Computed values

With r2SCAN, we obtain for Rb<sub>2</sub>Cd(SeO<sub>3</sub>)<sub>2</sub> in R-3m a field gradient Vzz (Rb) of -1.04 ×10²¹ V/m², a field gradient's asymmetry (Rb) of 0.00, a quadrupole coupling size (Rb) of 3.36 MHz, a highest NQR line (Rb) of 1.68 MHz, a field gradient Vzz (Cd) of -2.14 ×10²¹ V/m² and a field gradient's asymmetry (Cd) of 0.00.